Calculated properties

Compound	Space group	System	Method	Remark	Result
Au5Al	P-62m, #189	-	r2SCAN meta-GGA	-	ρ × λ parallel to the c axis 8.292 10⁻¹⁶ Ω m²
ordered ZnSn0.5Si0.5As2	I-4, #82	-	perturbation theory (r²SCAN)	-	ion-clamped dielectric constant passed to AMSET 12.1
non-crystalline 87.6ZnO-6.7Ga2O3-5.6Al2O3 (mol%)	-	-	r²SCAN+rVV10	a learned potential made the glass	harmonic specific heat at 500 K 0.595 J/(g K); harmonic specific heat at 600 K 0.612 J/(g K)
Na3Zr4Se7	R3, #146	-	r2SCAN meta-GGA	-	V/N 21.6 Å^3/atom
YMoB4	Pbam, #55	Al replacing B, Wyckoff site 4h, x = 0.21, y = 0.81, z = 0.5, growth conditions giving the lowest defect formation energy	r²SCAN with HSE06 band edges	-	formation energy at the VBM for charge state +2 3.19 eV; formation energy at the VBM for charge state +1 2.61 eV; formation energy at the VBM for charge state 0 2.28 eV
C9H11AlO2Se	P-1, #2	-	r²SCAN + spin-orbit coupling	-	E_g (r2SCAN+SOC) 3.87 eV
K3SiTe3	C2/m, #12	p-type conduction	r²SCAN + spin-orbit coupling	-	peak τ-scaled power factor σS²/τ at 300 K 3.9 ×10¹⁰ W/(m K² s); peak τ-scaled power factor σS²/τ at 600 K 7.8 ×10¹⁰ W/(m K² s); peak τ-scaled power factor σS²/τ at 900 K 9.5 ×10¹⁰ W/(m K² s)
TaRu5	Cmmm, #65	-	GGA-PBEsol	-	enthalpy of formation -0.08 eV per atom